Computed values

Compound & Symmetry & Case & Method & Remark & Result \\
\hline
orthorhombic NaMgH$_{3}$ & Pnma, orthorhombic & - & r²SCAN & - & entropy of lattice vibrations at 50 K 4.0 J/(mol K); entropy of lattice vibrations at 100 K 18.0 J/(mol K); entropy of lattice vibrations at 200 K 46.5 J/(mol K); entropy of lattice vibrations at 298 K 70.5 J/(mol K); entropy of lattice vibrations at 600 K 129.5 J/(mol K); entropy of lattice vibrations at 1000 K 184.5 J/(mol K) \\
tetragonal YV$_{2}$Al$_{4}$ & I4/mmm, tetragonal & - & PBEsol+DMFT & - & Sommerfeld coefficient γ 11.921 mJ/(mol K²) \\
tetragonal Hf$_{2}$WSi$_{2}$ & P4/mbm, tetragonal & element: Hf & r²SCAN, harmonic, at constant volume & - & molar heat capacity at constant volume at 298 K (harmonic, r²SCAN) 110.5 J/(mol K) \\
glassy 23.5La$_{2}$O$_{3}$·40.7TiO$_{2}$·35.8HfO$_{2}$ & - & - & r²SCAN+rVV10 & a learned potential made the glass & phonon entropy at 300 K 2.57 k_B per atom; zero-point vibrational energy (ZPVE) 64.0 meV/atom \\
orthorhombic SrCa$_{2}$Au & Pnma, orthorhombic & - & r²SCAN & - & E$_{coh}$ 2.82 eV per atom; total DOS at the Fermi energy 0.77 per eV per atom; band value of the electronic specific heat coefficient 7.28 mJ/(mol K²); calculated density 4.30 g/cm³; ΔE$_{f}$ with SOC -0.478 eV per atom \\
rhombohedral La$_{2}$Ga$_{2}$Te & R$\bar{3}$m, rhombohedral & - & r²SCAN+rVV10 & - & ΔE$_{hull}$ 0.0 meV/atom; E$_{coh}$ 4.69 eV per atom; total DOS at the Fermi energy 0.26 per eV per atom; band value of the electronic specific heat coefficient 3.10 mJ/(mol K²); calculated density 6.54 g/cm³; ΔE$_{f}$ with SOC -1.282 eV per atom \\
tetragonal Sc$_{5}$Ag$_{4}$Au & P4/mmm, tetragonal & - & r²SCAN & - & ΔE$_{hull}$ 20 meV/atom; E$_{coh}$ 3.89 eV per atom; total DOS at the Fermi energy 0.67 per eV per atom; band value of the electronic specific heat coefficient 15.9 mJ/(mol K²); calculated density 7.15 g/cm³; ΔE$_{f}$ with SOC -0.398 eV per atom \\
tetragonal Sr$_{2}$PdAg$_{3}$Zn$_{4}$ & P$\bar{4}$m2, tetragonal & - & r²SCAN & - & ΔE$_{hull}$ 57 meV/atom; E$_{coh}$ 2.51 eV per atom; total DOS at the Fermi energy 0.44 per eV per atom; band value of the electronic specific heat coefficient 10.4 mJ/(mol K²); calculated density 6.80 g/cm³ \\
rhombohedral UNH & R$\bar{3}$m, rhombohedral & - & r²SCAN & - & ΔE$_{hull}$ 0.0 meV/atom; E$_{coh}$ 5.36 eV per atom; total DOS at the Fermi energy 0.44 per eV per atom; band value of the electronic specific heat coefficient 3.09 mJ/(mol K²); calculated density 10.7 g/cm³; ΔE$_{f}$ with SOC -1.192 eV per atom \\
triclinic Ti$_{2}$Ta$_{4}$W & P$\bar{1}$, triclinic & - & r²SCAN & - & ΔE$_{hull}$ 56 meV/atom; E$_{coh}$ 7.00 eV per atom; total DOS at the Fermi energy 1.11 per eV per atom; band value of the electronic specific heat coefficient 18.34 mJ/(mol K²); calculated density 13.67 g/cm³; ΔE$_{f}$ with SOC 0.018 eV per atom \\
orthorhombic LiSi$_{2}$N$_{3}$ & Cmc2$_{1}$, orthorhombic & - & r²SCAN & - & heat capacity C$_{v}$ at 50 K 2.4 J/(mol K); heat capacity C$_{v}$ at 100 K 16.8 J/(mol K); heat capacity C$_{v}$ at 200 K 56.4 J/(mol K); heat capacity C$_{v}$ at 298 K 85.2 J/(mol K); heat capacity C$_{v}$ at 600 K 126.0 J/(mol K); heat capacity C$_{v}$ at 1000 K 139.8 J/(mol K) \\
cubic NiAlSn & F$\bar{4}$3m, cubic & - & PBEsol+DMFT & - & Sommerfeld coefficient γ 2.382 mJ/(mol K²) \\
monoclinic CrTeSe$_{4}$ & P2/m, monoclinic & - & r²SCAN+rVV10 & - & heat capacity C$_{v}$ at 50 K 49.8 J/(mol K); heat capacity C$_{v}$ at 100 K 102.6 J/(mol K); heat capacity C$_{v}$ at 200 K 134.4 J/(mol K); heat capacity C$_{v}$ at 298 K 142.8 J/(mol K); heat capacity C$_{v}$ at 600 K 147.6 J/(mol K); heat capacity C$_{v}$ at 1000 K 148.8 J/(mol K) \\
tetragonal TaGaAs & P4/nmm, tetragonal & - & r²SCAN, harmonic, at constant volume & - & molar heat capacity at constant volume at 298 K (harmonic, r²SCAN) 70.5 J/(mol K) \\
monoclinic NpSbSe$_{4}$ & C2/m, monoclinic & - & r²SCAN+rVV10 & - & ΔE$_{hull}$ 135 meV/atom; E$_{coh}$ 3.91 eV per atom; total DOS at the Fermi energy 0.47 per eV per atom; band value of the electronic specific heat coefficient 6.66 mJ/(mol K²); calculated density 6.48 g/cm³; ΔE$_{f}$ with SOC -0.791 eV per atom \\
tetragonal Mg$_{4}$In$_{5}$Sn & P4/mmm, tetragonal & - & r²SCAN & - & ΔE$_{hull}$ 70 meV/atom; E$_{coh}$ 2.29 eV per atom; total DOS at the Fermi energy 0.42 per eV per atom; band value of the electronic specific heat coefficient 10.0 mJ/(mol K²); calculated density 5.57 g/cm³; ΔE$_{f}$ with SOC -0.077 eV per atom \\
tetragonal YFe$_{2}$Ge$_{2}$ & I4/mmm, tetragonal & (1 0 0) surface plane, 3.9 Å thick film & PBEsol+DMFT & - & Sommerfeld coefficient γ 58.80 mJ/(mol K²) \\
orthorhombic Ga$_{3}$PAs$_{2}$ & Imm2, orthorhombic & - & PET-OMAD-S (machine-learned potential) & - & lowest ω$_{opt}$(Γ) (< 0 if imaginary) 71.31 cm⁻¹; average linear thermal expansion coefficient at 300 K 5.354 ppm/°C; Grüneisen parameter at 300 K 0.635; molar heat capacity at constant pressure and 300 K 137.76 J/(mol K); standard entropy at 298.15 K 189.90 J/(mol K) \\
Sr2MgPd2 & C2/m & - & r²SCAN & - & ΔE$_{hull}$ 10 meV/atom; E$_{coh}$ 3.26 eV per atom; total DOS at the Fermi energy 0.43 per eV per atom; band value of the electronic specific heat coefficient 5.05 mJ/(mol K²); calculated density 5.21 g/cm³ \\
orthorhombic RuCu$_{2}$ & Cmcm, orthorhombic & - & PBEsol+DMFT & - & Sommerfeld coefficient γ 9.615 mJ/(mol K²) \\
rhombohedral Y$_{2}$ScRu$_{9}$ & R$\bar{3}$m, rhombohedral & - & PBEsol+DMFT & - & Sommerfeld coefficient γ 54.12 mJ/(mol K²) \\
cubic MoSBr & F$\bar{4}$3m, cubic & - & r²SCAN & - & heat capacity C$_{v}$ at 50 K 15.6 J/(mol K); heat capacity C$_{v}$ at 100 K 36.9 J/(mol K); heat capacity C$_{v}$ at 200 K 58.2 J/(mol K); heat capacity C$_{v}$ at 298 K 66.0 J/(mol K); heat capacity C$_{v}$ at 600 K 72.3 J/(mol K); heat capacity C$_{v}$ at 1000 K 73.8 J/(mol K) \\
orthorhombic La$_{6}$Au$_{2}$Zn & Immm, orthorhombic & - & r²SCAN & - & ΔE$_{hull}$ 62 meV/atom; E$_{coh}$ 3.98 eV per atom; total DOS at the Fermi energy 1.23 per eV per atom; band value of the electronic specific heat coefficient 26.01 mJ/(mol K²); calculated density 7.67 g/cm³; ΔE$_{f}$ with SOC -0.457 eV per atom \\
monoclinic Ag$_{6}$Au$_{2}$Ga & C2/m, monoclinic & - & r²SCAN & - & ΔE$_{hull}$ 61 meV/atom; E$_{coh}$ 3.01 eV per atom; total DOS at the Fermi energy 0.27 per eV per atom; band value of the electronic specific heat coefficient 5.76 mJ/(mol K²); calculated density 11.82 g/cm³; ΔE$_{f}$ with SOC -0.018 eV per atom \\